Within LAK, tetragonal HfSe in I4_1md is found to have a unit cell volume of 158.6 Å³ and a number of atoms in the cell of 8.

Within DFT (PBEsol), Mg2SnGeO6 in R3 is found to have a unit cell volume (hexagonal axes) of 315.8 Å³ and a number of formula units Z of 3.

tetragonal Na2CdSnO4 in I-4 was studied in r2SCAN meta-GGA, where its unit cell volume equals 254.9 Å³, its number of atoms in the cell equals 16 and its volume per atom equals 15.93 Å³.

Within SevenNet-0 (machine-learned potential), cubic TaNbMo4 in F-43m is found to have a unit cell volume of 416.6 Å³ and a number of atoms in the cell of 24.